Compound  Space group  Theory  Result
Sr2NiAg  P63/mmc  HSE06  cell volume 268.9 Å³; number of formula units Z 2; volume per atom 33.61 Å³
Mo₂TaS₆  Cmcm  r2SCAN  cell volume (Z = 4) 692.6 Å³; volume per atom 19.24 Å³
RhPCl₂  P3m1  r²SCAN+rVV10  cell volume 78.76 Å³; number of atoms in the cell 4
palmierite (lead potassium sulfate)  -  r2SCAN  cell volume (hexagonal axes) 544.8 Å³; number of atoms in the cell 39